Simulation summary

Tersoff (force field) run on 4H-SiC [P63mc] finished: volume of the conventional unit cell = 82.84 Å³, number of atoms in the cell = 8
r2SCAN run on Bi7TaO16 [P-1] finished: unit cell volume = 340.3 Å³, number of atoms in the cell = 24
HSE06 run on Ag2Li2TiS4 [I-42m] finished: unit cell volume = 383.8 Å³, number of atoms in the cell = 18
r2SCAN run on Tl2PdCl4 [P4/mmm] finished: cell volume V = 216.5 Å³, number of formula units Z = 1, volume per atom = 30.93 Å³
r²SCAN+rVV10 run on SrMg2N2 [P-3m1] finished: cell volume V = 71.15 Å³, number of atoms in the cell = 5
PET-OMat-S (machine-learned potential) run on La5TiSe4 [I4/m] finished: cell volume (Z = 2) = 583.0 Å³
r2SCAN run on HfTi2GeO8 [Imm2] finished: conventional cell volume (24 atoms) = 256.4 Å³, volume per atom = 10.68 Å³
r²SCAN+rVV10 run on orthorhombic silver gallium sulfide finished: volume of the unit cell (Z = 4) = 340.5 Å³, volume per atom = 21.28 Å³
PBE run on matlockite-type barium hydride chloride finished: volume of the conventional unit cell (Z = 2) = 142.2 Å³
r²SCAN+SOC run on Y4Au3Li [P4/mmm] finished: cell volume V (8 atoms) = 189.0 Å³
SevenNet-l3i5 (machine-learned potential) run on Y2GaAlN4 [P3m1] finished: unit cell volume (8 atoms) = 118.6 Å³, volume per atom = 14.82 Å³
PBEsol run on Ir3CuZn4 [Cmcm] (remark: doubtful: it relaxed to a cell whose proportions differ from the given one's by over 8%) finished: unit cell volume (32 atoms) = 420.2 Å³
r²SCAN+U+rVV10 run on Ag2CuPuCl8 [P-1] finished: volume of the unit cell = 287.4 Å³, number of formula units Z = 1
MACE-MPA-0 (machine-learned potential) run on SrBaZr2O6 [I-42m] finished: cell volume = 298.2 Å³, number of formula units Z = 2, volume per atom = 14.91 Å³
PBEsol run on Nb15IrC8 [Cm] finished: cell volume V = 653.8 Å³, number of formula units Z = 2
r2SCAN run on ZrZn3 [I4/mmm] finished: unit-cell volume = 260.3 Å³, number of formula units Z = 4